- rhombohedral COTe [No. 160]: r2SCAN+D3(BJ) cell volume (hexagonal axes, Z = 3) 247.2 Å³, volume per atom 27.46 Å³
- orthorhombic NiAg5 [No. 65]: PET-OMat-S (machine-learned potential) cell volume (12 atoms) 199.0 Å³
- tetragonal Ag4TeS5 [No. 87]: r²SCAN cell volume 388.2 Å³, number of formula units Z 2, volume per atom 19.41 Å³
- Pb4SeS2Te [C2/m]: r2SCAN+rVV10+SOC cell volume 456.7 Å³, number of atoms in the cell 16
- hexagonal IrAl3 [No. 194]: LDA cell volume (8 atoms) 119.7 Å³, volume per atom 14.96 Å³
- defect chalcopyrite cadmium gallium telluride [No. 82]: PBE+D3(BJ) cell volume (14 atoms) 450.3 Å³
- tetragonal FeNi3 [No. 123]: EAM (force field) cell volume (Z = 1) 44.31 Å³
- tetragonal EuRh2P2 [No. 139]: r²SCAN cell volume (Z = 2) 175.9 Å³
- BaPt3Ge2 [C2/m]: r²SCAN cell volume (24 atoms) 486.0 Å³
- tetragonal Cd2SeTe [No. 129]: r2SCAN+rVV10 (remark: doubtful: two programs disagree under rev-vdW-DF2) cell volume 203.4 Å³, number of formula units Z 2, volume per atom 25.42 Å³
- monoclinic Rb3ScPa2Te6 [No. 12]: r2SCAN+rVV10 cell volume 861.8 Å³, number of atoms in the cell 24, volume per atom 35.91 Å³
- SnGe5S2Te4 [Cm]: HSE06 cell volume (24 atoms) 632.9 Å³